Computed values

## PbZnKRb (space group P2_1/m), carriers: electrons
a thermal average over PBEsol's bands (fitted to HSE06's, with spin-orbit coupling) results
m*_cond (electrons): 0.61 m_e